First-principles data

crystal; symmetry; case; functional; remark; result
Li4CdGe2Te2Se5; Cc; -; r2SCAN+rVV10; -; average volume per atom 25.8 A^3/atom
Ba2Sn3Sb; Fmmm; -; r²SCAN; -; "ħω_p 3.49 eV; square root of the mean-square Fermi velocity 6.39 ×10⁵ m/s; ρλ 26.7 ×10⁻¹⁶ Ω m²; lowest free-carrier plasma energy 2.99 eV; plasma frequency along the direction where it is highest 3.81 eV; ρλ product along the best axis 23.1 ×10⁻¹⁶ Ω m²"
ScHfFeCo; P4mm; -; r²SCAN; -; avg. Im ε_inter for λ from 800 to 2500 nm 24
Sr7Sn(BO3)6; R-3; -; r²SCAN; -; average volume per atom 13.0 A^3/atom
C15H15NSe2; P-1; Va_H defect, 2i site at (0.05, 0.47, 0.38); r2SCAN+rVV10 with HSE06 band edges; -; "unpaired electron number in the q = +1 state 0.00; unpaired electron number in the q = 0 state 1; unpaired electron number in the q = -1 state 0.00"
Janus SnSeS; -; electrons in the conduction band; HSE06 + SOC; -; "maximum PF/τ at 300 K 19 ×10¹⁰ W/(m K² s); maximum PF/τ at 600 K 46 ×10¹⁰ W/(m K² s); maximum PF/τ at 900 K 75 ×10¹⁰ W/(m K² s)"
α-quartz SiO2; -; P_Si–Mg_Si pair; PBE0; "the host may rearrange around Mg_Si–P_Si(+2); the host may rearrange around Mg_Si–P_Si(+1)"; (+1/+2) thermodynamic transition level above the valence band edge 1.01 eV
RbNaS(1 0 0) surface; P4/nmm; a half-occupied layer of RbNaS termination above RbNaS; r2SCAN+rVV10; -; "out-of-plane displacement of outer rubidium atoms (positive away from the slab centre) 0.02 Å; out-of-plane displacement of outer sodium atoms (positive away from the slab centre) -0.03 Å; out-of-plane displacement of outer sulfur atoms (positive away from the slab centre) -0.26 Å"
TiRh3; Pm-3m; +3% uniaxial strain along [111]; r²SCAN; -; min. optical phonon freq. at Γ (imag. as negative) 143.0 cm-1
ScZr3O; Pm-3m; -; PBEsol; -; average volume per atom 18.2 A^3/atom
SrCuTeF; P4/nmm; H_i defect, Δμ at the growth limit of lowest defect ΔH_f; r2SCAN with HSE06 band edges; -; midgap formation energy 1.72 eV
Cu2CrS4; P-42m; -; BEEF-vdW; -; heat of formation -0.43 eV per atom
Sr2FeAlO6; Fm-3m; -; r2SCANh; -; magnetization M 0.00 μB/atom
ZrTiInAl; P4mm; -; r²SCAN; -; avg. Im ε_inter for λ from 800 to 2500 nm 31
Cu9Mg8Fe3Sb4O27; P321; -; r2SCAN+U; -; "net magnetization μ₀M with unconstrained spin directions 0.00 T; m_net per magnetic atom (spins free to rotate) 0.00 μB"
ScCo2Al10; Cmcm; -; r²SCAN; -; DOS(E_F) 0.33 per eV per atom